| crystal | symmetry | system | theory | remark | result |
|---|---|---|---|---|---|
| KSrNb2O6F | Immm | electrons | HSE06 with spin–orbit coupling | - | thermoelectric power at room temperature and a carrier density of 1e+18 cm⁻³ -524 μV/K; thermoelectric power at room temperature and a carrier density of 1e+19 cm⁻³ -327 μV/K; thermoelectric power at room temperature and a carrier density of 1e+20 cm⁻³ -141 μV/K; thermoelectric power at room temperature and a carrier density of 1e+21 cm⁻³ -20 μV/K |
| CeY2In3Te6 | C2/m | - | r2SCAN+rVV10 | - | formation energy per atom -1.1 eV per atom |
| Mo4BiCs5O16 | C2/c | vacant bismuth site (Va_Bi), in the growth that favours it most | r2SCAN with HSE06 band edges | further charges may be stable | formation energy for E_F in the middle of the band gap 2.67 eV |
| ScOCl | Pmmn | chlorine self-interstitial (Cl_i) | HSE06 hybrid DFT | - | (0/+) donor level above the valence band 1.92 eV; (0/+) donor level below the conduction band 4.07 eV; (-/0) acceptor level above the valence band 2.15 eV; (-/0) acceptor level below the conduction band 3.85 eV |